Computed values

Formula & Space group & Functional & Result \\
\hline
Li2MnPuSe4 & P2/m & r2SCAN meta-GGA & cell volume 174.2 Å³; number of atoms in the cell 8; volume per atom 21.77 Å³ \\
HfSiO4 & I41/amd & DFT (PBEsol) & cell volume (24 atoms) 258.5 Å³; volume per atom 10.77 Å³ \\